[DFT (r2SCAN)] Pd6CuSb (space group P4/mmm): energy above hull = 50 meV/atom, cohesive energy = 4.10 eV/atom, states at Fermi level = 0.66 per eV per atom, unenhanced Sommerfeld coefficient = 12.48 mJ/(mol K²), density = 11.26 g/cm³, formation energy with spin-orbit coupling = -0.213 eV/atom